DFT results

Q: What does PET-OMat-S (machine-learned potential) give for Hf7ZrAl4 in Cm, No. 8?
A: The cell volume is 492.2 Å³ and the number of formula units Z is 2.

Task: estimate the r²SCAN result for SnGeO4 in I-4, No. 82.
Answer: cell volume 226.5 Å³ and number of formula units Z 2

Task: estimate the r²SCAN result for VRe2B in Cmcm, No. 63.
Answer: cell volume 192.3 Å³, number of formula units Z 4 and volume per atom 12.02 Å³

Q: What does rVV10 give for C4H8N2S2 in C2/c?
A: The cell volume (Z = 4) is 598.7 Å³.

Task: estimate the PET-OMat-S+D3(BJ) (machine-learned potential) result for Ba2MnH7 in Cm, No. 8.
Answer: cell volume 257.9 Å³ and number of formula units Z 2

Task: estimate the PET-MAD-S 1.6 (machine-learned potential) result for Li2PtF6 (lithium hexafluoroplatinate(IV)) in P42/mnm, No. 136.
Answer: cell volume (Z = 2) 195.5 Å³

Task: estimate the r²SCAN result for Sc2NiPt in P4/mmm, No. 123.
Answer: cell volume (4 atoms) 67.04 Å³ and volume per atom 16.76 Å³

Task: estimate the r²SCAN result for CrTi3Te6 in R-3, No. 148.
Answer: cell volume (hexagonal axes, Z = 3) 786.0 Å³